First-principles data

FePt8Ga2 (space group C2/m) by r²SCAN + spin-orbit coupling → spin magnetisation 0.30 T
CaZn₃V₄O₁₂ (space group #2) by r²SCAN + spin-orbit coupling → spin magnetisation 0.23 T
Ni₂Pd₈Al (space group #12) by r²SCAN + spin-orbit coupling → spin magnetisation 0.25 T
Ca₂Ni₁₆In (space group #160) by r²SCAN + spin-orbit coupling → spin magnetisation 0.39 T
Cr₂Co₃Ir₃ (space group #6) by r²SCAN + spin-orbit coupling → spin magnetisation 0.16 T
Mn₂Co₂NiRhGa₂ (space group #115) by r²SCAN + spin-orbit coupling → spin magnetisation 1.12 T
Y3Co3Al (space group Cmcm) by r²SCAN + spin-orbit coupling → spin magnetisation 0.23 T
AgVCl5 (space group C2/c) by r²SCAN + spin-orbit coupling → spin magnetisation 0.06 T
YMg14Mn (space group P-6m2) by r²SCAN + spin-orbit coupling → spin magnetisation 0.15 T
NbVFe2 (space group P4/mmm) by r²SCAN + spin-orbit coupling → spin magnetisation 0.52 T
TiCoNi₂ (space group #38) by r²SCAN + spin-orbit coupling → spin magnetisation 0.23 T
Zr₃VCo₈ (space group #160) by r²SCAN + spin-orbit coupling → spin magnetisation 0.78 T